Compound  Symmetry  Method  Remark  Result
Fe3CoAl4  P1  r2SCAN meta-GGA  -  unit-cell volume (8 atoms) 100.6 Å³; volume per atom 12.57 Å³
SiS2  P3_121  DFT (PBE)  -  unit-cell volume 201.0 Å³; number of atoms in the cell 9; volume per atom 22.34 Å³
Mg5Al2Te4Se4  I-4m2  r2SCAN+rVV10  -  unit-cell volume (Z = 2) 897.0 Å³; volume per atom 29.90 Å³
C12H8FeMoN2O4  P2_1/m  r2SCAN+rVV10  -  unit-cell volume (Z = 2) 571.2 Å³; volume per atom 10.20 Å³
AgBi3  Imm2  r2SCAN+rVV10  -  unit-cell volume 230.1 Å³; number of atoms in the cell 8
TiW2Ge3Si3  Cm  PET-OMAD-S (machine-learned potential)  -  unit-cell volume 257.5 Å³; number of formula units Z 2
B2 MgLi  Pm-3m  DFT (PBEsol)  -  unit-cell volume 39.82 Å³; number of formula units Z 1; volume per atom 19.91 Å³
Ba4PuCl10  I4/m  r2SCAN+rVV10  -  unit-cell volume (Z = 2) 933.9 Å³
Si2H6S  P4_2nm  r2SCAN+rVV10  -  unit-cell volume (Z = 2) 273.2 Å³
C14H4Br10  P-1  r2SCAN+rVV10  -  unit-cell volume 476.0 Å³; number of formula units Z 1; volume per atom 17.00 Å³
BaZnGa2Ge  C2  PET-OMat-S (machine-learned potential)  -  unit-cell volume 693.5 Å³; number of atoms in the cell 30
SnTaS2Te2  P3m1  r2SCAN+D3(BJ)  -  unit-cell volume 152.2 Å³; number of atoms in the cell 6; volume per atom 25.37 Å³
Y10BC  C2/m  SevenNet-l3i5 (machine-learned potential)  -  unit-cell volume 670.7 Å³; number of formula units Z 2; volume per atom 27.95 Å³
U2Tc  Cmmm  r2SCAN+rVV10  -  unit-cell volume (Z = 4) 221.6 Å³; volume per atom 18.47 Å³
Si2CGe  Cmm2  r2SCAN meta-GGA  -  unit-cell volume (Z = 8) 481.4 Å³
ZrTiV10  C2/m  r2SCAN+SOC  -  unit-cell volume (24 atoms) 344.5 Å³
GaAlAs2  P3m1  GFN1-xTB (tight binding)  -  unit-cell volume 91.25 Å³; number of formula units Z 1
CaSnSe2  C2/m  MS-PBEl  -  unit-cell volume (Z = 2) 218.9 Å³
MgSc2I6  C2/m  r2SCAN+rVV10  -  unit-cell volume 607.1 Å³; number of atoms in the cell 18
AlCu5  P2/m  MACE-MPA-0 (machine-learned potential)  -  unit-cell volume 74.28 Å³; number of formula units Z 1
TiCo  Pm-3m  DFT (PBEsol)  not the ground state  unit-cell volume 25.37 Å³; number of formula units Z 1; volume per atom 12.68 Å³
CaF2  Pnnm  DFT (PBEsol)  -  unit-cell volume (6 atoms) 94.01 Å³
Cd2HgZnTe4  R3m  r2SCAN meta-GGA  -  unit-cell volume (hexagonal axes) 806.2 Å³; number of atoms in the cell 24
SmMnGe  P4/nmm  DFT (PBEsol)  -  unit-cell volume (6 atoms) 115.2 Å³